First-principles data

| compound | symmetry | method | remark | result |
|---|---|---|---|---|
| CoIr5Ga4 | P4/mmm, tetragonal | r²SCAN | - | volume of the conventional unit cell (Z = 1) 136.7 Å³ |
| AgGa3 | Cmmm | SevenNet-l3i5 (machine-learned potential) | doubtful: it relaxed to a cell whose proportions differ from the given one's by over 8% | cell volume (8 atoms) 150.4 Å³ |
| CaY2Te4 | R-3m | PBE | - | cell volume (hexagonal axes, Z = 3) 750.3 Å³ |
| Mg2Cd5HgS8 | Fmm2 | r²SCAN | - | volume of the unit cell 1586 Å³; number of formula units Z 4 |